Calculated properties

compound & symmetry & method & result \\
\hline
Sr$_{2}$Cr$_{2}$F$_{10}$·H$_{2}$O & Cmce, orthorhombic & r2SCAN+U & volume of the unit cell 1648 Å³; number of formula units Z 8; volume per atom 12.12 Å³ \\
AgMo$_{2}$O$_{2}$(PO$_{4}$)(P$_{2}$O$_{7}$) & P2$_{1}$/c, monoclinic & r2SCAN+U & volume of the unit cell (Z = 4) 1002 Å³; volume per atom 13.18 Å³ \\
SrSb$_{2}$F$_{12}$ & P-1, triclinic & r2SCAN+rVV10 & volume of the unit cell (Z = 1) 196.2 Å³ \\
TiCoPtAl & Pmmm & MACE-MPA-0 (machine-learned potential) & volume of the unit cell 55.40 Å³; number of formula units Z 1 \\
rock-salt americium monophosphide & - & LDA & volume of the unit cell (8 atoms) 173.1 Å³ \\
intermetallic ZrCoSn & P-62m, hexagonal & PET-OMat-S (machine-learned potential) & volume of the unit cell (9 atoms) 159.2 Å³ \\
Mg23HgZn8Te32 & P-42m & HSEsol & volume of the unit cell 2041 Å³; number of formula units Z 1 \\
lead cadmium sulfide (PbCdS$_{2}$) & Amm2, orthorhombic & SCAN+rVV10 & volume of the unit cell 190.0 Å³; number of atoms in the cell 8; volume per atom 23.75 Å³ \\
LaZrFe$_{2}$Ge$_{2}$C & Cm, monoclinic & r2SCAN & volume of the unit cell (Z = 2) 234.9 Å³ \\
intermetallic VPt$_{2}$Al & Fm-3m, cubic & PBEsol & volume of the unit cell 232.3 Å³; number of formula units Z 4; volume per atom 14.52 Å³ \\
calcium palladium boride (Ca$_{2}$Pd$_{9}$B$_{6}$) & P6/mmm, hexagonal & PBE & volume of the unit cell (17 atoms) 251.3 Å³ \\
Zr$_{4}$B$_{3}$C & Pm-3m, cubic & PBEsol & volume of the unit cell (8 atoms) 111.3 Å³ \\
VPd2Zn & P4/mmm & r2SCAN & volume of the unit cell 55.63 Å³; number of formula units Z 1 \\
Co3Ir2Ga4Al & C2/m & r2SCAN & volume of the unit cell 502.8 Å³; number of atoms in the cell 40 \\
ErNbC2 & R-3m & PBEsol & volume of the unit cell (hexagonal axes, 12 atoms) 149.4 Å³ \\
intermetallic NiCuAl$_{3}$ & P3m1, trigonal & SevenNet-l3i5 (machine-learned potential) & volume of the unit cell (5 atoms) 71.74 Å³; volume per atom 14.35 Å³ \\